Calculated properties

compound, theory, remark, harmonic vibrational heat capacity per unit mass at 500 K [J/g·K], harmonic vibrational heat capacity per unit mass at 600 K [J/g·K]
"a-Mo–Al–Si (49 at.% Mo, 22 at.% Al and 29 at.% Si)", r2SCAN, a learned potential made the glass, 0.389, 0.395